Calculated properties

## sodium yttrium selenide NaYSe2 (R-3m, rhombohedral)
r2SCAN+rVV10 and r2SCAN results
Froehlich coupling parameter of the electron polaron: 1.68
polaronic binding energy of a conduction electron: 51 meV
polaron effective mass m*_p (electron): 0.72 m_0
Fröhlich α (holes): 1.86
stabilisation energy of the hole polaron: 56 meV
hole polaron effective mass: 1.1 m_0

## Al2K2O3F2 (C2/m, monoclinic)
DFT-r2SCAN results
Froehlich coupling parameter of the electron polaron: 4.69
polaronic binding energy of a conduction electron: 189 meV
polaron effective mass m*_p (electron): 1.7 m_0
Fröhlich α (holes): 11.9
average LO phonon energy: 38 meV

## Ba5Zn2(BO3)4F2 (C2/c)
DFT-r2SCAN results
Froehlich coupling parameter of the electron polaron: 3.26
polaronic binding energy of a conduction electron: 156 meV
polaron effective mass m*_p (electron): 1.2 m_0
Fröhlich α (holes): 17.4
average LO phonon energy: 46 meV

## sodalite-type Li4Be3P3O12Br
DFT-r2SCAN results
Froehlich coupling parameter of the electron polaron: 1.94
polaronic binding energy of a conduction electron: 181 meV
polaron effective mass m*_p (electron): 0.78 m_0
Fröhlich α (holes): 8.35
average LO phonon energy: 91 meV

## selenium monosulfide (P212121, orthorhombic)
r2SCAN+rVV10 and r2SCAN results
Froehlich coupling parameter of the electron polaron: 0.315
polaronic binding energy of a conduction electron: 5.1 meV
polaron effective mass m*_p (electron): 1.0 m_0
Fröhlich α (holes): 0.401
stabilisation energy of the hole polaron: 6.7 meV
average LO phonon energy: 16 meV

## aluminum molybdenum oxide Al2MoO6 (P42/mnm, tetragonal)
DFT-r2SCAN results
Froehlich coupling parameter of the electron polaron: 2.11
polaronic binding energy of a conduction electron: 196 meV
polaron effective mass m*_p (electron): 1.7 m_0
Fröhlich α (holes): 2.48
stabilisation energy of the hole polaron: 233 meV
hole polaron effective mass: 2.8 m_0

## Pb5S2I6 (C2/m)
r2SCAN+rVV10 and r2SCAN results
Froehlich coupling parameter of the electron polaron: 2.59
polaronic binding energy of a conduction electron: 39 meV
polaron effective mass m*_p (electron): 1.1 m_0
Fröhlich α (holes): 3.00
stabilisation energy of the hole polaron: 45 meV
hole polaron effective mass: 1.7 m_0

## Gd2S3-type yttria (Pnma, orthorhombic)
DFT-r2SCAN results
Froehlich coupling parameter of the electron polaron: 2.25
polaronic binding energy of a conduction electron: 153 meV
polaron effective mass m*_p (electron): 1.1 m_0
average LO phonon energy: 66 meV

## lithium strontium tin sulfide Li2SrSnS4 (I-42m, tetragonal)
DFT-r2SCAN results
Froehlich coupling parameter of the electron polaron: 1.91
polaronic binding energy of a conduction electron: 69 meV
polaron effective mass m*_p (electron): 1.0 m_0
Fröhlich α (holes): 2.23
stabilisation energy of the hole polaron: 81 meV
hole polaron effective mass: 1.4 m_0

## AuSiP (R3m, rhombohedral)
DFT-r2SCAN results
Froehlich coupling parameter of the electron polaron: 0.020
polaronic binding energy of a conduction electron: 1.1 meV
polaron effective mass m*_p (electron): 0.16 m_0
Fröhlich α (holes): 0.039
stabilisation energy of the hole polaron: 2.0 meV
hole polaron effective mass: 0.26 m_0

## hafnium titanium nickel antimonide Hf2TiNi4Sb4 (I-42m, tetragonal)
DFT-r2SCAN results
Froehlich coupling parameter of the electron polaron: 0.228
polaronic binding energy of a conduction electron: 7.2 meV
polaron effective mass m*_p (electron): 1.1 m_0
Fröhlich α (holes): 0.184
stabilisation energy of the hole polaron: 5.8 meV
hole polaron effective mass: 0.65 m_0

## barium lanthanum zinc oxide BaLa2ZnO5 (I4/mcm, tetragonal)
DFT-r2SCAN results
Froehlich coupling parameter of the electron polaron: 3.05
polaronic binding energy of a conduction electron: 176 meV
polaron effective mass m*_p (electron): 1.9 m_0
Fröhlich α (holes): 3.51
stabilisation energy of the hole polaron: 205 meV
hole polaron effective mass: 3.2 m_0

## samarium stannate (Fd-3m, cubic)
DFT-r2SCAN results
Froehlich coupling parameter of the electron polaron: 1.70
polaronic binding energy of a conduction electron: 105 meV
polaron effective mass m*_p (electron): 0.48 m_0
Fröhlich α (holes): 3.66
stabilisation energy of the hole polaron: 233 meV
hole polaron effective mass: 4.6 m_0

## Er2CdS4 (Fd-3m)
DFT-r2SCAN results
Froehlich coupling parameter of the electron polaron: 1.03
polaronic binding energy of a conduction electron: 37 meV
polaron effective mass m*_p (electron): 0.31 m_0
Fröhlich α (holes): 1.99
stabilisation energy of the hole polaron: 73 meV
hole polaron effective mass: 1.6 m_0

## In6TeO12 (R-3, rhombohedral)
DFT-r2SCAN results
Froehlich coupling parameter of the electron polaron: 1.18
polaronic binding energy of a conduction electron: 70 meV
polaron effective mass m*_p (electron): 0.26 m_0
average LO phonon energy: 58 meV

## Li3VO4 (Pnma)
DFT-r2SCAN results
Froehlich coupling parameter of the electron polaron: 10.3
average LO phonon energy: 85 meV

## sodium magnesium iron hydride Na2Mg2FeH8 (Pbam, orthorhombic)
DFT-r2SCAN results
Froehlich coupling parameter of the electron polaron: 3.08
polaronic binding energy of a conduction electron: 208 meV
Fröhlich α (holes): 8.58
average LO phonon energy: 64 meV

## zirconium titanium oxide ZrTi2O6 (Cm, monoclinic)
DFT-r2SCAN results
Froehlich coupling parameter of the electron polaron: 3.56
polaronic binding energy of a conduction electron: 308 meV
average LO phonon energy: 82 meV

## nabimusaite (KCa12Si4O26S2F)
DFT-r2SCAN results
Froehlich coupling parameter of the electron polaron: 2.83
polaronic binding energy of a conduction electron: 173 meV
polaron effective mass m*_p (electron): 0.98 m_0
Fröhlich α (holes): 14.1
average LO phonon energy: 59 meV

## CaGe(PO4)2 (C2/c)
DFT-r2SCAN results
Froehlich coupling parameter of the electron polaron: 2.85
polaronic binding energy of a conduction electron: 205 meV
polaron effective mass m*_p (electron): 1.3 m_0
Fröhlich α (holes): 5.06
stabilisation energy of the hole polaron: 376 meV
average LO phonon energy: 69 meV

## lithium gold sulfide LiAuS (Fddd, orthorhombic)
DFT-r2SCAN results
Froehlich coupling parameter of the electron polaron: 0.553
polaronic binding energy of a conduction electron: 21 meV
polaron effective mass m*_p (electron): 0.25 m_0
Fröhlich α (holes): 1.06
stabilisation energy of the hole polaron: 41 meV
average LO phonon energy: 38 meV

## NaKSi2O5 (P21/c, monoclinic)
DFT-r2SCAN results
Froehlich coupling parameter of the electron polaron: 3.19
polaronic binding energy of a conduction electron: 169 meV
polaron effective mass m*_p (electron): 0.95 m_0
Fröhlich α (holes): 11.3
average LO phonon energy: 50 meV

## CuAlGeS4 (I-4)
DFT-r2SCAN results
Froehlich coupling parameter of the electron polaron: 0.693
polaronic binding energy of a conduction electron: 32 meV
polaron effective mass m*_p (electron): 0.96 m_0
average LO phonon energy: 45 meV

## lithium holmium sulfide LiHoS2 (R-3m, rhombohedral)
DFT-r2SCAN results
Froehlich coupling parameter of the electron polaron: 1.69
polaronic binding energy of a conduction electron: 74 meV
polaron effective mass m*_p (electron): 0.66 m_0
Fröhlich α (holes): 2.79
stabilisation energy of the hole polaron: 124 meV
average LO phonon energy: 43 meV